Calculated properties

With r²SCAN, we obtain for AlIn2Ag4 in Cm a per-atom electron population of the occupied Al(3p) states of 2.4 and an Al 3p-band center vs. EF (occupied states) of -3.88 eV.
Calculations on Pt2RhTi in P4/mmm with r²SCAN yield a Fermi-level DOS projected onto Ti 3d orbitals (per eV per Ti atom) of 0.19, a Fermi-level DOS projected onto Rh 4d orbitals (per eV per Rh atom) of 0.99 and a Fermi-level DOS projected onto Pt 5d orbitals (per eV per Pt atom) of 0.64.
Calculations on Ga2ZnRhBa in P4/mmm with r²SCAN yield an electric field gradient Vzz at Zn of -13.4 ×10²¹ V/m², an EFG asymmetry parameter η at the Zn site of 0.00, a modulus of the zinc nuclear quadrupole coupling e²Qq/h of 39.4 MHz, a highest-frequency Zn NQR line of 11.8 MHz, an electric field gradient Vzz at Ga of -18.9 ×10²¹ V/m² and an EFG asymmetry parameter η at the Ga site of 0.12.
With r²SCAN, we obtain for NiMgSc2 in P4/mmm a 11 component of the elastic stiffness tensor in Voigt notation of 134 GPa, a 12 component of the elastic stiffness tensor in Voigt notation of 32.3 GPa, a 13 component of the elastic stiffness tensor in Voigt notation of 54.0 GPa, a 33 component of the elastic stiffness tensor in Voigt notation of 66.9 GPa, a 44 component of the elastic stiffness tensor in Voigt notation of 49.0 GPa and a 66 component of the elastic stiffness tensor in Voigt notation of 22.5 GPa.
With HSE06, we obtain for P on Si's site in Cu2CdSiS4 in Pmn21 a charge-state transition level (+/-) referenced to the VBM of 1.71 eV and a charge-state transition level (+/-) under the CBM of 0.62 eV.
Calculations on FeP2O7 in P-1 with r²SCAN+U yield a formation enthalpy of -2.04 eV/atom.
With GGA-PBEsol, we obtain for ZnCu2Pb2O2S2 in I4/mmm a theoretical VBM–CBM gap of 0.71 eV.
With r²SCAN, we obtain for the AuCuTl2Ge2Te6(100) surface in C2/c a specific surface energy of 0.16 J/m².